First-principles data

With r²SCAN with spin–orbit coupling, we obtain for Cd2TeSe [I-42d, no. 122] (remark: The undoped crystal's own electrons and holes change the coefficient by 10 μV/K or more up to 10¹⁸ per cm³ at 900 K, and the second set's often at heavier doping and lower temperature too. Those values hang on the gap, and on giving electrons and holes the same relaxation time. r2SCAN usually makes a gap too narrow. HSE06 gives these bands a gap of 1.27 eV) a n_i(600 K) of 1.9e+15 cm⁻³ and a n_i(900 K) of 7.2e+16 cm⁻³.

Calculations on Cs4CaNi3F12 [R-3m, no. 166] with r²SCAN+U yield a calculated lowest direct bandgap of 5.21 eV.

Calculations on LaPd3Ga2 [P6/mmm, no. 191] with r²SCAN yield a shear modulus of 51.8 GPa, an E of 137 GPa, a Poisson's ratio of 0.32, a crystal density of 9.04 g/cm3, a K of 125 GPa and an elastic anisotropy (universal index) of 0.05.

With PET-OMat-S (machine-learned potential), we obtain for Co2Ir3NiAl6 [Pm] (remark: without LO-TO splitting) an ω_max(Γ) of 430 cm^-1.

With PBEsol, we obtain for PtAs [P63/mmc] a lowest Γ-point phonon frequency excluding acoustic modes (imaginary reported as negative) of 45.84 cm^-1.

With r²SCAN with HSE06 band edges, we obtain for a copper vacancy in wittichenite (BiCu3S3) (Wyck. 4a, frac. coords. 0.13 0.36 0.91) a (0/-) CTL above the VBM of 0.07 eV and a (0/-) CTL below the CBM of 1.64 eV.

Calculations on Sc7Sn3N2 [I4/mmm, no. 139] with r²SCAN yield a Re ε_r at 633 nm wavelength of 5.5 and an imaginary part of the dielectric function at 633 nm of 17.

Calculations on CaIn2Bi5 [I4/mmm, no. 139] with r²SCAN+rVV10 yield a spectral reflectance R(λ) at 450 nm of 76 %, a spectral reflectance R(λ) at 550 nm of 75 %, a spectral reflectance R(λ) at 633 nm of 78 % and a spectral reflectance R(λ) at 650 nm of 79 %.

With r²SCAN+rVV10, we obtain for Ag3SiTe4 [I-42m] an unscreened intraband plasma energy of 2.52 eV, a minimum Drude plasma frequency over polarization directions of 2.43 eV, a lowest plasmon energy of 13.62 eV, a percentage of solar radiation absorbed by an opaque slab of 70 %, a luminous transmittance of a 10 nm thick film of 63 % and a width of the hyperbolic region of 0.00 eV.

Calculations on CrIr3 [Pm-3m, no. 221] ((110) in-plane biaxial strain of +1.5%) with LDA yield an atomic volume of 13.6 Å3/atom.

Calculations on Sc2Pd2Ga3Ge [Cm, no. 8] with r²SCAN yield an unscreened intraband plasma energy of 3.47 eV, a minimum Drude plasma frequency over polarization directions of 2.50 eV, a lowest plasmon energy of 14.09 eV, a percentage of solar radiation absorbed by an opaque slab of 45 %, a luminous transmittance of a 10 nm thick film of 23 % and a width of the hyperbolic region of 0.00 eV.

Calculations on HfV3O6 [R-3, no. 148] ((0001) in-plane biaxial strain of -1.6%) with HSE06 yield a calculated minimum direct band gap of 2.446 eV, an energy relative to the unstrained structure of 5.754 meV per atom and a mean biaxial stress (tension positive) of -4.733 GPa.

Calculations on Li2Nb4O11 [C2/m, no. 12] with r²SCAN+rVV10 (remark: has imaginary modes) yield a lowest phonon frequency ω_min (imaginary shown as negative) of -200 cm^-1, a high-frequency edge of the phonon DOS of 1029 cm^-1 and a highest long-wavelength LO phonon frequency ω_LO of 1029 cm^-1.

With r²SCAN, we obtain for Y3PSe2 [Immm, no. 71] an avg. Bader vol. (Y) of 15.7 Å3, an avg. Bader vol. (P) of 31.2 Å3 and an avg. Bader vol. (Se) of 31.6 Å3.

Calculations on YGa4AlAs6 [P3m1, no. 156] with MACE-MPA-0 (machine-learned potential) yield a formation energy of -0.44 eV atom⁻¹.

Calculations on BaYAuTe2Se [Cmcm, no. 63] with HSE06 yield a calculated lowest direct bandgap of 1.67 eV, a calculated band gap with SOC of 1.18 eV and a calculated min. direct gap (incl. SOC) of 1.52 eV.

With r²SCAN, we obtain for Ti6NbIr5 [Immm, no. 71] a Ti 3d partial density of states at the Fermi level per eV per Ti atom of 0.50, a Nb 4d partial density of states at the Fermi level per eV per Nb atom of 0.27 and an Ir 5d partial density of states at the Fermi level per eV per Ir atom of 0.27.

With r²SCAN, we obtain for La2Rh3Au [R-3m, no. 166] (same cell size and shape as La2Rh3Ni) an intrinsic resistivity at 300 K of 36.3 uOhm cm.

Calculations on Ag3Zr2F14 [P-1, no. 2] with r²SCAN yield a bulk-to-shear modulus ratio of 1.84, a longitudinal sound velocity of 3.74 km s⁻¹, a sound velocity v_T (shear mode) of 2.10 km s⁻¹, a mean sound velocity v_m of 2.34 km s⁻¹, a Debye characteristic temperature of 283 K and an amorphous limit of the lattice thermal conductivity of 0.73 W m⁻¹ K⁻¹.

Calculations on C20H18F8I2N4O2 [P-1] with r²SCAN+rVV10 yield a hull distance of 309 meV per atom, a cohesive energy per atom of 4.72 eV atom⁻¹, a crystal density of 2.15 g/cm3 and a formation energy per atom including spin-orbit coupling of -0.437 eV atom⁻¹.

With r²SCAN+rVV10 with HSE06 band edges, we obtain for a sulfur vacancy in MgPSeS2 [C2/m, no. 12] (Δμ at the growth limit of lowest defect ΔH_f) an energy of defect formation with the Fermi level at the gap centre of 0.98 eV.

Calculations on Cs4SmTb3Se8 [R-3m, no. 166] with r²SCAN+rVV10 yield a hull distance of 3 meV per atom and a crystal density of 5.74 g/cm3.

Calculations on SrCa2PN [P4/mmm, no. 123] with r²SCAN shifted to the HSE06 gap yield a n(E ⊥ c) at 589 nm of 2.93 and an index of refraction for c-polarized light (589 nm) of 2.99.

With EAM (force field), we obtain for Co7Ni5 [Pmm2, no. 25] a VRH shear modulus G of 71.00 GPa, a Young's modulus (Voigt–Reuss–Hill average) of 188.1 GPa, a Poisson's ratio (Hill) of 0.324, a longitudinal sound velocity v_l (polycrystalline) of 5.557 km s⁻¹, a transverse wave speed c_T in a polycrystalline solid of 2.834 km s⁻¹ and a θ_D from the mean sound velocity of 424.4 K.